Calculations on Li3Ag9Au4Te8 in R3 with r2SCAN+rVV10 yield a density of 8.41 g/cc, a signed distance to the hull of all other phases (positive above) of 14 meV/atom and an E_coh of 3.13 eV atom⁻¹. With DFT-r2SCAN, we obtain for orthorhombic H4 Li3 Rh1 in #63 a density of 2.90 g/cc, a signed distance to the hull of all other phases (positive above) of -15 meV/atom and an E_coh of 2.91 eV atom⁻¹. With DFT-r2SCAN, we obtain for orthorhombic Ca1 Cs1 F7 Hf1 in #74 a density of 4.61 g/cc, a signed distance to the hull of all other phases (positive above) of 78 meV/atom and an E_coh of 5.44 eV atom⁻¹. With r2SCAN+rVV10, we obtain for monoclinic Ga1 Ge1 K1 S4 in #5 a density of 2.59 g/cc, a signed distance to the hull of all other phases (positive above) of 48 meV/atom and an E_coh of 3.77 eV atom⁻¹. Calculations on cubic O8 Si1 Sn6 in #216 with DFT-r2SCAN yield a density of 5.19 g/cc, a signed distance to the hull of all other phases (positive above) of 54 meV/atom and an E_coh of 4.80 eV atom⁻¹. With DFT-r2SCAN, we obtain for PbZr5Te3Se in P3m1 a density of 7.96 g/cc, a signed distance to the hull of all other phases (positive above) of 89 meV/atom, an E_coh of 4.98 eV atom⁻¹ and a DOS(E_F) of 0.46 per eV per atom. With r2SCAN+rVV10, we obtain for Cs2HgSnS4 in Fddd a density of 4.45 g/cc, a signed distance to the hull of all other phases (positive above) of 56 meV/atom and an E_coh of 3.13 eV atom⁻¹. Calculations on rhombohedral Ag1 Cu1 O2 in #146 with DFT-r2SCAN yield a density of 5.91 g/cc, a signed distance to the hull of all other phases (positive above) of 76 meV/atom, an E_coh of 3.55 eV atom⁻¹ and a DOS(E_F) of 0.16 per eV per atom. With DFT-r2SCAN, we obtain for MgZr3 in Pm-3m a density of 5.51 g/cc, an E_coh of 4.65 eV atom⁻¹ and a DOS(E_F) of 0.96 per eV per atom. Calculations on orthorhombic Ni3 Rb2 Se4 in #69 with r2SCAN+rVV10 yield a density of 5.10 g/cc, a signed distance to the hull of all other phases (positive above) of -47 meV/atom and an E_coh of 3.77 eV atom⁻¹. Calculations on triclinic Ir1 Na2 O6 Ru1 in #2 with r2SCAN+rVV10 yield a density of 5.93 g/cc and an E_coh of 4.68 eV atom⁻¹. Calculations on ThVN3 in R3c with DFT-r2SCAN yield a density of 9.07 g/cc and an E_coh of 6.48 eV atom⁻¹. Calculations on rhombohedral Cu1 Ni1 Si1 Sr1 in #160 with DFT-PBEsol yield a density of 5.34 g/cc and a DOS(E_F) of 0.45 per eV per atom. Calculations on CsSrVO4 in P3 with DFT-PBE yield a density of 4.10 g/cc, a signed distance to the hull of all other phases (positive above) of 25 meV/atom and an E_coh of 5.48 eV atom⁻¹. With DFT-r2SCAN, we obtain for tetragonal Co1 Ga1 Rh2 in #123 a density of 10.55 g/cc, a signed distance to the hull of all other phases (positive above) of 43 meV/atom, an E_coh of 4.96 eV atom⁻¹ and a DOS(E_F) of 0.59 per eV per atom. With r2SCAN+U, we obtain for Li2CoO2F in Cm a density of 4.26 g/cc and a signed distance to the hull of all other phases (positive above) of 22 meV/atom. With DFT-r2SCAN, we obtain for orthorhombic Cu2 K1 Nb1 S4 in #40 a density of 3.41 g/cc, a signed distance to the hull of all other phases (positive above) of -8 meV/atom and an E_coh of 4.36 eV atom⁻¹. Calculations on monoclinic F3 Hg3 O2 Tl1 in #8 with r2SCAN+rVV10 yield a density of 10.06 g/cc. With DFT-PBE, we obtain for tetragonal N2 Rb1 V1 in #122 a density of 3.89 g/cc, a signed distance to the hull of all other phases (positive above) of -129 meV/atom and an E_coh of 4.93 eV atom⁻¹. With r2SCAN+rVV10, we obtain for monoclinic Pd1 S6 Ta2 in #12 a density of 6.25 g/cc, a signed distance to the hull of all other phases (positive above) of -29 meV/atom and an E_coh of 5.38 eV atom⁻¹. With DFT-PBE, we obtain for hexagonal As4 Mg1 Rh6 in #187 a density of 9.17 g/cc, a signed distance to the hull of all other phases (positive above) of 9 meV/atom, an E_coh of 4.86 eV atom⁻¹ and a DOS(E_F) of 0.53 per eV per atom. With DFT-r2SCAN, we obtain for rhombohedral Mg1 Na2 Pt3 in #166 a density of 10.04 g/cc, an E_coh of 4.00 eV atom⁻¹ and a DOS(E_F) of 0.34 per eV per atom. With DFT-PBE, we obtain for hexagonal O3 Sb2 in #173 a density of 2.55 g/cc, a signed distance to the hull of all other phases (positive above) of 30 meV/atom and an E_coh of 4.20 eV atom⁻¹. In the lab, O3 Sb2 (phase not stated) shows a density of 5.76 g/cm³ and a cohesive energy of 4.14 eV per atom (heats of formation). Calculations on triclinic Ca1 O6 Sr1 Te2 in #1 with DFT-r2SCAN yield a density of 4.80 g/cc, a signed distance to the hull of all other phases (positive above) of 58 meV/atom and an E_coh of 4.61 eV atom⁻¹.